Simulation summary

With r2SCAN+rVV10, we obtain for cubic Ca₃LaSb₃ (P2₁3) an effective mass of electrons of 2.40 m_0.
With r²SCAN, we obtain for orthorhombic Ti₂MoSn (Cmcm) a position of the reflectivity dip of 390 nm and a reflectivity at the dip wavelength of 52 %.
Calculations on tetragonal ScNi₅Al₄ (P4/mmm) with HSE06 yield an E_f of -0.66 eV per atom.
With HSE06, we obtain for the Mg-Mg pair (MgTi–MgTi) in anatase titanium(IV) oxide (I4₁/amd) (remark: the host may rearrange around Mg_Ti–Mg_Ti(0); the host may rearrange around Mg_Ti(+2)) a binding energy for Fermi level at the host's own trapped hole's level (energy released on pairing) of 0.26 eV.
Calculations on ZrRhPdAu (Pmmm) (-0.8% uniaxial strain along [010]) with HSE06 (remark: without LO-TO splitting) yield a highest phonon wavenumber at q = 0 (without LO–TO splitting) of 200 cm^-1.
Calculations on tetragonal CsK₂Cu₂F₇ (I4/mmm) with r2SCAN+U yield an average Bader volume of Cs of 26.9 Å³, an average Bader volume of K of 19.3 Å³, an average Bader volume of Cu of 8.9 Å³ and an average Bader volume of F of 14.0 Å³.
With r2SCAN+rVV10, we obtain for orthorhombic dipotassium monosulfide (Amm2) a calculated density of 2.05 g/cm^3, a formation energy with respect to competing phases of 11 meV atom⁻¹ and an energy of cohesion of 2.90 eV per atom. When K2S (Fm-3m) is measured, the cohesive energy is 2.89 eV per atom (heats of formation). When K2S (cubic, Fm-3m) is measured, the density is 1.81 g/cm³ (298 K).
With r2SCAN with HSE06 band edges, we obtain for Fe on Zn's site in 15R-ZnS (R3m) (site 3a at 0 0 0.27) a ZPL energy for electron capture by the +1 charge state of 2.36 eV, a relaxation energy E_rel (electron capture, initial charge +1) of 0.27 eV, an average phonon energy ⟨ħω⟩ for electron trapping at a defect of charge +1 of 33 meV, a lower-bound Huang-Rhys factor for capture of an electron by the defect with charge +1 of 8.3, a classical barrier for nonradiative electron capture in the +1 charge state of 3.99 eV and a PL peak position for radiative electron capture by the +1 charge state of 2.08 eV.
With r²SCAN, we obtain for a (100)-oriented surface of monoclinic yttrium selenide fluoride (P2₁/m) (F-terminated, with Y beneath) a γ_surf of 0.90 J/m².
Calculations on MgAlB14 (Imma) (at 600 K) with r²SCAN yield a third-order force as a percentage of the second-order force for classical thermal displacements of 18, a percent of heat-carrying phonon scattering due to four-phonon processes of 12 and a 100 × κC/(κP + κC) of 20.
Calculations on monoclinic ZnH₂C₄O₄ (C2/c) with r²SCAN yield an EFG Vzz (Zn) of -0.96 ×10²¹ V/m², an EFG asymmetry parameter η at the Zn site of 0.50, an absolute value of eQV_zz/h at the zinc nucleus of 2.83 MHz, a highest Zn NQR frequency of 0.813 MHz, an EFG Vzz (H) of 2.74 ×10²¹ V/m² and an EFG asymmetry parameter η at the H site of 0.05.
With r2SCAN+U, we obtain for hexagonal Na₃Ce₅Cl₁₈ (P-6) a magnetic moment of 0.12 μB/atom.
Calculations on tetragonal SrLaMg (I4mm) with r²SCAN yield an absolute value of eQV_zz/h at the lanthanum nucleus of 4.57 MHz, a highest La NQR frequency of 0.980 MHz, an EFG Vzz (Mg) of 0.34 ×10²¹ V/m², an EFG asymmetry parameter η at the Mg site of 0.00, an absolute value of eQV_zz/h at the magnesium nucleus of 1.64 MHz and a highest Mg NQR frequency of 0.491 MHz.
With r²SCAN, we obtain for orthorhombic scandium orthovanadate (Cmcm) a specific heat capacity at constant volume cV (T = 298 K) of 0.679 J/g·K.
Calculations on FeIn2TeSe3 (P1) (at 300 K) with r2SCAN+rVV10 yield a 50% thermal conductivity accumulation frequency of 30 cm^-1 and a 90% thermal conductivity accumulation frequency of 56 cm^-1.
With r2SCAN+rVV10, we obtain for orthorhombic C₆HCl₆N (Pbcm) an energy above the convex hull of 133 meV atom⁻¹, an energy of cohesion of 4.49 eV per atom and a calculated density of 2.06 g/cm^3.